Q: What does PET-OMAD-S (machine-learned potential) give for La2Ag3Cu3Al4 [Amm2]?
A: The unit cell volume is 433.0 Å³ and the number of formula units Z is 2.

Q: What does revTPSS give for InZrCu4 [F-43m]?
A: The unit cell volume is 344.1 Å³ and the number of atoms in the cell is 24.

Q: What does HSE06 give for TiTaRu4AlSi [P4/mmm]?
A: The unit cell volume (8 atoms) is 109.9 Å³.

Q: What does HSE06+D3 give for PbCd7Cl12F6 [P312]?
A: The unit cell volume (Z = 1) is 554.3 Å³.

Task: estimate the PBE result for γ-TiH [P42/mmc].
Answer: unit cell volume 40.00 Å³, number of atoms in the cell 4 and volume per atom 10.00 Å³

Q: What does r2SCAN+rVV10 give for Mg3TeO6 [R-3]?
A: The unit cell volume (hexagonal axes) is 652.2 Å³ and the number of atoms in the cell is 60.

Task: estimate the PBEsol result for Cd2HgMgTe4 [Cm].
Answer: unit cell volume 545.6 Å³ and number of formula units Z 2

Task: estimate the vdW-DF-C09 result for Mo [Im-3m].
Answer: unit cell volume 30.90 Å³, number of atoms in the cell 2 and volume per atom 15.45 Å³

Q: What does GFN1-xTB (tight binding) give for WMoSe4 [R3m] (remark: doubtful: it relaxed to a cell whose proportions differ from the given one's by over 8%)?
A: The unit cell volume (hexagonal axes) is 346.2 Å³ and the number of formula units Z is 3.

Task: estimate the r²SCAN result for Mg6PdGa [I4/mmm].
Answer: unit cell volume 313.6 Å³, number of formula units Z 2 and volume per atom 19.60 Å³

Q: What does r2SCAN+rVV10 give for Na2NpCl6 [P42/mnm]?
A: The unit cell volume (18 atoms) is 495.7 Å³.

Q: What does PBEsol give for BaSrAl4 [F-43m]?
A: The unit cell volume is 571.3 Å³, the number of formula units Z is 4 and the volume per atom is 23.81 Å³.

Task: estimate the PET-OMAD-S (machine-learned potential) result for face-centered cubic Pt.
Answer: unit cell volume 59.99 Å³ and number of atoms in the cell 4

Task: estimate the r²SCAN result for V2Be3Si [R-3m].
Answer: unit cell volume (hexagonal axes, Z = 3) 182.7 Å³

Q: What does r²SCAN give for AlAsO4 [F-43m] (remark: doubtful: two programs disagree under PBEsol)?
A: The unit cell volume (24 atoms) is 479.2 Å³ and the volume per atom is 19.97 Å³.

Task: estimate the r²SCAN result for HfAl2Ge [I4/mmm].
Answer: unit cell volume (Z = 2) 135.1 Å³